r2SCAN+U shifted to the HSE06 gap predicts that Cs4CaMn3F12 [Im-3m, cubic] has a direct optical absorption onset E_onset at 10 μm⁻¹ of 7.64 eV, an optical absorption coefficient for vertical transitions at a wavelength of 589 nm of 0.00 per μm and an ideal solar cell efficiency for a 0.5 μm thick absorber with direct absorption only of 0.0 %.

DFT-r2SCAN predicts that Ru2MoSi [P4/mmm, tetragonal] has a C_abs/V of a small sphere in water (400–700 nm) of 8.6 μm²/μm³ and a C_abs/V of a small sphere in water (700–1350 nm) of 4.2 μm²/μm³.